1. SnSiO4 (Pnc2, no. 30): r2SCAN unit-cell volume 117.6 Å³, number of formula units Z 2